Computed values

Sc2Mg3Co3 (R-3m, #166) | r2SCAN | net magnetic moment per f.u. 1.79 Bohr magnetons